[PBE] theta-Ni2Si: volume of the conventional unit cell = 66.12 Å³, number of atoms in the cell = 6
[PBEsol] Zr2NbN3 [P-3m1]: unit cell volume = 67.98 Å³, number of atoms in the cell = 6
[PBEsol] PtIn4 [Im-3m] (remark: doubtful): unit cell volume = 247.6 Å³, number of formula units Z = 2
[PBEsol] InAsSb2Se2Te4 [Imm2]: volume of the conventional unit cell = 548.4 Å³, number of formula units Z = 2, volume per atom = 27.42 Å³
[AM05] Ti2CuPb [P4/mmm]: volume of the unit cell (4 atoms) = 66.62 Å³, volume per atom = 16.65 Å³
[PBE] Nb4CN3 [Pm]: unit cell volume = 96.14 Å³, number of atoms in the cell = 8
[rSCAN] h-MgO [P63/mmc]: cell volume V (Z = 2) = 43.53 Å³
[PET-OMAD-S (machine-learned potential)] niggliite (PtSn): volume of the unit cell (Z = 2) = 79.98 Å³